Computed values

1. hexagonal ordered GaSe0.5S0.5 (space group P63mc): r2SCAN+rVV10 cell volume 184.5 Å³, number of atoms in the cell 8